DFT results

FeCo$_{3}$Sb$_{12}$ (R$\bar{3}$, no. 148) by r²SCAN => bulk elastic modulus 88 GPa
Ca$_{5}$MnO$_{6}$ (C2/m, no. 12) by r2SCAN+U => bulk elastic modulus 122 GPa
Rb$_{4}$Cu$_{6}$O$_{5}$ (P31m, no. 157) by r2SCAN+U => bulk elastic modulus 14 GPa
IrIn$_{4}$ (Im$\bar{3}$m, no. 229) by PET-OMat-S (machine-learned potential) => bulk elastic modulus 65 GPa
Ca$_{3}$MgAg$_{5}$La$_{3}$ (Imm2, no. 44) by r²SCAN => bulk elastic modulus 46 GPa
Y2TiIr3 (P63/mmc) by r²SCAN => bulk elastic modulus 174 GPa
TaRhGa (P6$_{3}$/mmc, no. 194) by r²SCAN => bulk elastic modulus 212 GPa
CoIr2 (P-3m1) by r²SCAN => bulk elastic modulus 312 GPa